With r2SCAN, we obtain for zircon-type CrEuO₄ an avg. Bader charge (Eu) of 1.96 e, an avg. Bader charge (Cr) of 2.14 e and an avg. Bader charge (O) of -1.03 e.
With r2SCAN+U, we obtain for Mn4CrO8 (C2/m) a hole effective mass m_h* at 2° from the (100) normal of 1.3 m_0, a hole mass along the b-axis of 1.6 m_0 and a hole effective mass at 2° from the c axis of 2.4 m_0.
With r2SCAN, we obtain for rhombohedral GaZnPS (#160) a r2SCAN phonon thermal conductivity in the a direction at 300 K from Boltzmann transport theory of 30.32 W m⁻¹ K⁻¹, a b-axis κ_l at T = 300 K obtained by solving the BTE with the r²SCAN functional of 30.32 W m⁻¹ K⁻¹, a c-axis κ_lat at 300 K from first-principles Boltzmann transport (r²SCAN) of 33.05 W m⁻¹ K⁻¹, a phonon mean-free-path at a normalised accumulated thermal conductivity of 0.5 at 300 K (Peierls–Boltzmann equation, r²SCAN) of 416.9 nm, an isotopically pure average lattice thermal conductivity at 300 K (r2SCAN, BTE) of 32.65 W m⁻¹ K⁻¹ and a r2SCAN BTE 4ph share of heat-carrying phonon scattering at T = 300 K of 9.8 %.
Calculations on Rb2PmPuTe4 (P2/m) with r2SCAN+rVV10 shifted to the HSE06 gap yield a zero-frequency electronic refractive index of 2.40, a high-frequency dielectric constant of 5.75, a RI at 589 nm of 2.67, a static electronic birefringence of 0.196, a birefringence at 589 nm of 0.375 and an absorption threshold for vertical transitions at α = 1 μm⁻¹ of 2.10 eV.
Calculations on cubic ZnMg₃Se₄ (#215) with r2SCAN+rVV10 yield an electric field gradient asymmetry η at the selenium nucleus of 0.00.
Calculations on orthorhombic NbTaZr₂Ge₂ (#71) with WC yield a density of states within about 0.4 eV of the Fermi energy of 0.526 states/eV per atom.
With r2SCAN, we obtain for the (110) surface of tetragonal Th₃Si₂ (#127) (top layer half a layer of Th, then Th) a surface energy of 1.54 J m⁻².
With r2SCAN+rVV10, we obtain for Cs2TiBr2F4 (I4/mmm) a m_n* parallel to the (001) plane of 18 m_0 and an electron effective mass along c of 14 m_0.
With r2SCAN+rVV10, we obtain for monoclinic RbAsS₃ (#4) an effective electron mass at 8° to the a* axis of 0.60 m_0, a b-axis electron effective mass of 0.71 m_0 and an effective mass m_n* for electrons 8° away from the c axis of 0.98 m_0.
With r2SCAN + SOC, we obtain for orthorhombic IrPTe (#61) (remark: The undoped crystal's own electrons and holes change the coefficient by 10 μV/K or more up to 10¹⁸ per cm³ at 900 K, and the second set's often at heavier doping and lower temperature too. Those values hang on the gap, and on giving electrons and holes the same relaxation time. r2SCAN usually makes a gap too narrow. HSE06 gives these bands a gap of 1.54 eV) a relaxation-time-normalized electrical conductivity of the undoped crystal parallel to the a axis at 600 K of 0.00022 ×10¹⁸ per Ω m s, a relaxation-time-normalized electrical conductivity of the undoped crystal parallel to the a axis at 900 K of 0.012 ×10¹⁸ per Ω m s, a σ_b/τ (undoped, 600 K) of 0.00019 ×10¹⁸ per Ω m s, a σ_b/τ (undoped, 900 K) of 0.011 ×10¹⁸ per Ω m s, an intrinsic electrical conductivity in the c direction divided by the relaxation time at 600 K of 0.00052 ×10¹⁸ per Ω m s and an intrinsic electrical conductivity in the c direction divided by the relaxation time at 900 K of 0.029 ×10¹⁸ per Ω m s.
With r2SCAN, we obtain for monoclinic GaK₂F₅ (#12) an EFG tensor eigenvalue V_zz for Ga of -3.14 ×10²¹ V/m², an electric field gradient asymmetry η at the gallium nucleus of 0.57, a size of the Ga NMR quadrupolar coupling C_Q of 13.0 MHz and a highest pure quadrupole resonance frequency of gallium of 6.84 MHz.
Calculations on an antimony atom occupying a silicon site in melt-quenched amorphous ZrSiO₄ (averaged over sites, E_F = E_VBM, chemical potentials from rhombohedral Sb and elemental Si) with r2SCAN (remark: the same calculation in HSE06 failed its lab check; a learned potential made the glass) yield a defect formation enthalpy in charge state +1 of 3.81 eV, a defect formation enthalpy in charge state 0 of 6.08 eV and a defect formation enthalpy in charge state -1 of 7.49 eV.